## Co6PdFe2 [C2/m]
DFT (PBEsol) results
volume of the conventional unit cell: 200.6 Å³
number of formula units Z: 2

## Pd3Ir [P-6m2]
PET-OMat-S (machine-learned potential) results
conventional cell volume: 120.4 Å³
number of atoms in the cell: 8
volume per atom: 15.05 Å³

## KGa(SeO4)2 [C2/m]
r2SCAN meta-GGA results
unit-cell volume (Z = 2): 349.2 Å³

## NaMnO2 [I-42d]
r2SCAN+U results
unit-cell volume: 192.6 Å³
number of formula units Z: 4

## Ca2PI [R-3m]
r2SCAN+rVV10 results
volume of the conventional unit cell (hexagonal axes, 12 atoms): 350.6 Å³

## Sc2Lu2S3O4 [Amm2]
HSE06 hybrid DFT results
cell volume V (22 atoms): 330.4 Å³

## wurtzite CdS [P63mc]
DFT (PBE) results
cell volume (4 atoms): 103.6 Å³

## AlCo [R-3m]
PET-OMat-S (machine-learned potential) results
cell volume V (hexagonal axes, 12 atoms): 154.2 Å³

## U2Pa5N12 [P-1]
DFT (PBE) results
unit cell volume (19 atoms): 275.3 Å³

## ZnNi2Sc2 [Immm]
r2SCAN meta-GGA results
volume of the conventional unit cell: 156.5 Å³
number of formula units Z: 2
volume per atom: 15.65 Å³

## Y6CSb2S3 [C2/m]
MACE-MPA-0 (machine-learned potential) results
volume of the unit cell: 582.2 Å³
number of formula units Z: 2

## Rh3Th7 [P63mc]
LAK results
volume of the conventional unit cell: 580.2 Å³
number of formula units Z: 2

## Be15Au22Ir10 [P2/m]
r2SCAN meta-GGA results
conventional cell volume: 652.4 Å³
number of atoms in the cell: 47
volume per atom: 13.88 Å³

## WLi2O4 [Fd-3m]
PET-MAD-S 1.6 (machine-learned potential) results
unit cell volume (Z = 8): 596.7 Å³

## PtCoFe2 [Cmcm]
PET-OMat-S (machine-learned potential) results
unit-cell volume (Z = 4): 204.4 Å³

## Ni2Mo3Nb3 [P4mm]
r2SCAN meta-GGA results
conventional cell volume: 122.4 Å³
number of atoms in the cell: 8
volume per atom: 15.30 Å³

## PdNiGeSi [P4mm]
SevenNet-0 (machine-learned potential) results
unit cell volume: 55.55 Å³
number of atoms in the cell: 4
volume per atom: 13.89 Å³

## PtCs2Cl3F3 [Fmm2]
r2SCAN meta-GGA results
cell volume V (Z = 4): 944.0 Å³

## ThSi2-type YSi2 [I41/amd]
PET-MAD-S 1.6 (machine-learned potential) results
unit cell volume (Z = 4): 229.8 Å³
volume per atom: 19.15 Å³

## ErDy2Co13B2 [P6/mmm]
DFT (PBE) results
unit-cell volume (18 atoms): 229.3 Å³

## Zr4SiGe3 [Pmm2]
DFT (PBEsol) results
cell volume V: 164.9 Å³
number of formula units Z: 1

## Ti [R-3m]
PET-OMAD-S (machine-learned potential) results
unit-cell volume (hexagonal axes, 9 atoms): 150.4 Å³

## GeH2Br2 [C2/c]
DFT-LDA results
volume of the unit cell: 778.7 Å³
number of atoms in the cell: 40

## PbHgS2 [R3m]
rev-vdW-DF2 results
unit cell volume (hexagonal axes, Z = 3): 367.2 Å³